Q: What does r2SCAN+rVV10 with HSE06 band edges give for Im-3m Ir3Ge7(110) on Aea2 Si2CN4(100) (remark: this method failed a lab check: a barrier's change between two metals on one substrate)?
A: The electron barrier is 3.25 eV and the hole barrier is 2.52 eV.

Task: estimate the r2SCAN result for La1 O3 Pd1 in Pnma, #62.
Answer: energy of formation -2.1 eV per atom

Task: estimate the r2SCAN result for Ce2 N4 Pm1 Sm1 in P2/m, #10.
Answer: volume 16 Å³ per atom

Task: estimate the r2SCAN result for Al1 Ba2 Cu2 in Immm, #71.
Answer: volume 28 Å³ per atom

Task: estimate the r2SCAN+rVV10 result for Br8 Cs3 Hg1 Tl3 in R-3m, #166.
Answer: band centre from the valence band top (filled shells, Hg 5d) -5.49 eV, electrons per atom (filled shells, Br 4p) 5.6 and band centre from the valence band top (filled shells, Br 4p) -1.32 eV

Q: What does r2SCAN+D3(BJ) give for Cd2 Ga2 O5 in R3m, #160 (in the Zn2Ga2O5 lattice)?
A: The calculated band gap is 0.9 eV.

Task: estimate the r2SCAN result for La2IrPd3Ga4 in P-4m2.
Answer: nearest neighbours (Ir–Ga) 2.52 Å, nearest neighbours (Pd–Ga) 2.52 Å and nearest neighbours (La–Pd) 3.32 Å

Q: What does r2SCAN+rVV10 with HSE06 band edges give for a vacancy on the silver sublattice (VAg) in Ag2 Al1 Ga1 Te4 in I-4, #82 (2c site (0, 0.5, 0.25))?
A: The transition level above valence band (0/-1) is 0.05 eV and the transition level below conduction band (0/-1) is 1.59 eV.

Q: What does r2SCAN+rVV10 give for Cd3 I5 in P-3m1, #164?
A: The energy of formation is -0.7 eV per atom.

Q: What does r2SCAN give for tetragonal YOF?
A: The distance to the next valence band is 0.20 eV.

Task: estimate the r2SCAN+rVV10 result for Na3Ca3AlSb4 in P63mc.
Answer: quadrupole coupling size (Ca) 0.760 MHz, highest NQR line (Ca) 0.150 MHz, field gradient Vzz (Al) 0.99 ×10²¹ V/m², field gradient's asymmetry (Al) 0.00, quadrupole coupling size (Al) 3.51 MHz and highest NQR line (Al) 1.05 MHz

Q: What does r2SCAN give for Cd2 Si2 Sr1 in I4/mmm, #139?
A: The resistivity times mean free path, ρλ (along c) is 40.34 10⁻¹⁶ Ω m².

Q: What does r2SCAN+D3(BJ) give for C16H15 in P-1, #2 (at a pressure of 1.5 GPa) (remark: without LO-TO splitting)?
A: The top optical phonon is 3206 cm⁻¹.

Task: estimate the r2SCAN result for PtGe2 in P21/c.
Answer: energy of formation -0.3 eV per atom

Q: What does r2SCAN give for As1 B2 Ge1 Nb4 in P-6m2, #187?
A: The electrons per atom (filled shells, B 2p) is 2.4, the band centre from the Fermi level (filled shells, B 2p) is -2.96 eV, the electrons per atom (filled shells, As 4s) is 1.5, the band centre from the Fermi level (filled shells, As 4s) is -11.71 eV, the electrons per atom (filled shells, As 4p) is 3.5 and the band centre from the Fermi level (filled shells, As 4p) is -3.75 eV.

Task: estimate the r2SCAN result for B2 Ni2 Tb1 in C2/c, #15 (remark: metallic, and in good metals electrons carry most of the heat).
Answer: bulk over shear modulus 2.39, longitudinal sound speed 5.74 km/s, transverse sound speed 2.97 km/s, mean sound speed 3.33 km/s, Debye temperature 432 K and minimum lattice thermal conductivity 1.2 W/(m K)

Q: What does r2SCAN give for La1 Rh1 Zn1 in P-62m, #189?
A: The colour CIELAB (L*) is 80, the colour CIELAB (a*) is -4, the colour CIELAB (b*) is 3 and the colour CIELAB (C*) is 5.

Task: estimate the r2SCAN+rVV10 result for Fr1 H5 K4 in C2/m, #12.
Answer: electron density of states mass 0.99 m_e, effective density of conduction states at 300 K 2.5e+19 per cm³, distance to the next conduction band 0.91 eV, hole mass 1.7 m_e, hole density of states mass 2.7 m_e and effective density of valence states at 300 K 1.1e+20 per cm³

Task: estimate the r2SCAN result for Ir1 Y4 in I4/m, #87.
Answer: calculated band gap with spin-orbit coupling 0.00 eV

Q: What does r2SCAN give for Al6C3N2 in R-3m (at 300 K)?
A: The cubic forces at classical thermal displacements percent of harmonic is 13, the four phonon percent of heat carrying phonons scattering is 3 and the tunnelling percent of conductivity is 1.

Task: estimate the r2SCAN result for V2MoCo9 in R3m.
Answer: calculated band gap 0.0 eV

Q: What does r2SCAN give for FeCo7 in Cmmm (remark: metallic, and in good metals electrons carry most of the heat)?
A: The bulk over shear modulus is 2.27, the longitudinal sound speed is 6.09 km/s, the transverse sound speed is 3.21 km/s, the mean sound speed is 3.59 km/s, the Debye temperature is 481 K and the minimum lattice thermal conductivity is 1.4 W/(m K).

Task: estimate the PBEsol result for Ba1 Co1 O8 Si2 Sr2 in P-3m1, #164.
Answer: volume 13 Å³ per atom

Task: estimate the r2SCAN+rVV10 result for Ba1 Cl6 Pt1 in R-3m, #166.
Answer: quadrupole coupling size (Cl) 54.0 MHz and highest NQR line (Cl) 27.4 MHz

Q: What does r2SCAN give for the (001) surface of Ba2AgAu3Zn4 in P-4m2 (ending in Zn over AgAu and, on the other side, ending in Ba over Au)?
A: The mean surface energy is 0.79 J/m² and the mean tensile surface stress averaged over directions is 0.4 N/m.

Q: What does r2SCAN give for Ru1 Sc2 Y1 in P4/mmm, #123?
A: The volume is 23 Å³ per atom.

Task: estimate the r2SCAN result for MgNi2Ga in Fm-3m.
Answer: mean Bader charge (Mg) 1.59 e, mean Bader charge (Ni) -0.76 e and mean Bader charge (Ga) -0.07 e

Task: estimate the r2SCAN+rVV10 result for Ag1 Gd1 Se1 Sr1 Te2 in Cmcm, #63.
Answer: energy above hull 16 meV/atom, cohesive energy 4.38 eV/atom, density 6.60 g/cm³ and formation energy with spin-orbit coupling -1.518 eV/atom

Task: estimate the r2SCAN+rVV10 result for AgAlI4 in I-4.
Answer: field gradient Vzz (I) 40.3 ×10²¹ V/m², field gradient's asymmetry (I) 0.75, quadrupole coupling size (I) 670 MHz and highest NQR line (I) 185 MHz

Q: What does r2SCAN+rVV10 give for Ba1 Mn1 Pb1 Se3 in Cmcm, #63?
A: The energy above hull is 54 meV/atom, the cohesive energy is 4.11 eV/atom, the density is 6.04 g/cm³ and the formation energy with spin-orbit coupling is -1.256 eV/atom.

Q: What does r2SCAN shifted to the HSE06 gap give for Am1 Eu2 O6 Ta1 in P2_1/c, #14?
A: The refractive index at 589 nm (along b) is 1.42, the refractive index at 589 nm (nearly perpendicular to the ab plane) is 1.80 and the refractive index at 589 nm (at 5° from a) is 2.22.

Task: estimate the r2SCAN result for Ag3 Al1 Pd4 in I4/mmm, #139.
Answer: states at the Fermi level 0.25 per eV per atom